Sc3Zr3MnSb2 in P-62m by PBEsol (remark: doubtful: it relaxed to a cell whose proportions differ from the given one's by over 8%; other calculations of this phase find no net moment) -> net moment 0.95 μB/formula unit
CdAs in Pbca by r2SCAN -> total spin moment per formula unit 0.00 μB